* CdI2-type CoI2: revTPSS (remark: it relaxed far from the starting structure) spin moment of Co 2.43 μB
* beta-CoAl: r²SCAN-L spin moment of Co 0.00 μB